tetragonal Sr₂AuGa₄Ge₃ (P4̄m2)
functional: r2SCAN meta-GGA
width of the hyperbolic region: 0.10 eV
avg. Im ε_inter for λ from 800 to 2500 nm: 30

monoclinic NiIrTe₄ (P2/m)
functional: r2SCAN+rVV10
width of the hyperbolic region: 0.00 eV
avg. Im ε_inter for λ from 800 to 2500 nm: 33

orthorhombic VRuRhPt (Pmmm)
functional: r2SCAN meta-GGA
width of the hyperbolic region: 0.00 eV
avg. Im ε_inter for λ from 800 to 2500 nm: 67

hexagonal VNi₆Cu₂ (P6̄2m)
functional: r2SCAN meta-GGA
width of the hyperbolic region: 0.10 eV
avg. Im ε_inter for λ from 800 to 2500 nm: 63

tetragonal Ba₂Au₄Ge₃As (P4̄m2)
functional: r2SCAN meta-GGA
width of the hyperbolic region: 0.00 eV
avg. Im ε_inter for λ from 800 to 2500 nm: 35

orthorhombic LaNi (Cmcm)
functional: r2SCAN meta-GGA
width of the hyperbolic region: 0.00 eV
avg. Im ε_inter for λ from 800 to 2500 nm: 30

tetragonal Y₄Ru₃Ag (P4/mmm)
functional: r2SCAN meta-GGA
width of the hyperbolic region: 0.00 eV
avg. Im ε_inter for λ from 800 to 2500 nm: 34

CaNi (Pnma)
functional: r2SCAN meta-GGA
width of the hyperbolic region: 0.00 eV
avg. Im ε_inter for λ from 800 to 2500 nm: 27

tetragonal LiBaTe₂ (P4/nmm)
functional: r2SCAN+rVV10
width of the hyperbolic region: 1.68 eV
avg. Im ε_inter for λ from 800 to 2500 nm: 0.24

hexagonal Y₃RhIrPtZn₃ (P6̄)
functional: r2SCAN meta-GGA
width of the hyperbolic region: 0.00 eV
avg. Im ε_inter for λ from 800 to 2500 nm: 43

tetragonal Mg₆PtZn (I4/mmm)
functional: r2SCAN meta-GGA
width of the hyperbolic region: 0.00 eV
avg. Im ε_inter for λ from 800 to 2500 nm: 49

tetragonal Ba₂MgAg₃Al₄ (P4̄m2)
functional: r2SCAN meta-GGA
width of the hyperbolic region: 0.00 eV
avg. Im ε_inter for λ from 800 to 2500 nm: 32

IrPt2Zn8 (Immm)
functional: r2SCAN meta-GGA
width of the hyperbolic region: 0.00 eV
avg. Im ε_inter for λ from 800 to 2500 nm: 29

tetragonal LaPdGa₅ (P4/mmm)
functional: r2SCAN meta-GGA
width of the hyperbolic region: 0.00 eV
avg. Im ε_inter for λ from 800 to 2500 nm: 35

monoclinic Sc₂Pd₂Ge (C2/c)
functional: r2SCAN meta-GGA
width of the hyperbolic region: 0.00 eV
avg. Im ε_inter for λ from 800 to 2500 nm: 38

tetragonal ScPd₆Pt (P4/mmm)
functional: r2SCAN meta-GGA
width of the hyperbolic region: 0.00 eV
avg. Im ε_inter for λ from 800 to 2500 nm: 46

U6Ni (I4/mcm)
functional: r2SCAN meta-GGA
width of the hyperbolic region: 0.00 eV
avg. Im ε_inter for λ from 800 to 2500 nm: 104

rhombohedral Sc₁₃Ni₆In (R3̄m)
functional: r2SCAN meta-GGA
width of the hyperbolic region: 0.00 eV
avg. Im ε_inter for λ from 800 to 2500 nm: 35

hexagonal GdMgPt (P6̄2m)
functional: r2SCAN meta-GGA
width of the hyperbolic region: 0.00 eV
avg. Im ε_inter for λ from 800 to 2500 nm: 38

rhombohedral Sc₄PdCu₂In (R3̄m)
functional: r2SCAN meta-GGA
width of the hyperbolic region: 0.00 eV
avg. Im ε_inter for λ from 800 to 2500 nm: 22

SrPt3Ge (Cmcm)
functional: r2SCAN meta-GGA
width of the hyperbolic region: 0.00 eV
avg. Im ε_inter for λ from 800 to 2500 nm: 37

Y3Mg3Ag2 (P-62m)
functional: r2SCAN meta-GGA
width of the hyperbolic region: 0.00 eV
avg. Im ε_inter for λ from 800 to 2500 nm: 35

orthorhombic Y₂Ni₃P (Fmmm)
functional: r2SCAN meta-GGA
width of the hyperbolic region: 0.00 eV
avg. Im ε_inter for λ from 800 to 2500 nm: 50

La8CuAg2 (C2/m)
functional: r2SCAN meta-GGA
width of the hyperbolic region: 0.00 eV
avg. Im ε_inter for λ from 800 to 2500 nm: 54